First-principles data

Compound  Symmetry  Functional  Remark  Magnetic moment [μB/formula unit]
tetragonal CsO2  I4/mmm  optB86b-vdW  -  1.00
Mg2 O3 Zn1  P-3m1, no. 164  r²SCAN  -  0.00
Be1 Fe6 Ga1  I4<sub>1</sub>/amd, no. 141  PBEsol  -  11.71
tetragonal TlF  P4/nmm, no. 129  HSE06  -  0.00
Ir1 Rb4 S4  C2/m, no. 12  PBEsol  not the ground state  3.00
Cd2 Li2 Se3  P4<sub>2</sub>/nmc, no. 137  r²SCAN  -  0.00
Bi17 O36 Tc1 Y6  P1, no. 1  r²SCAN  the magnetic order is undecided  4.00
Fe1 Rh5  P4/mmm, no. 123  rMS-RPBEl  not the ground state  2.79
SbAs2Se6  C2/c  r²SCAN  -  0.00
Hf1 In1 Pt2  Fm-3m, no. 225  PBEsol  -  0.00
Ir1 Ni5  Amm2, no. 38  PBEsol  -  3.65
Ba1 Cr2 O4  Pmmn, no. 59  r2SCAN+U  -  0.00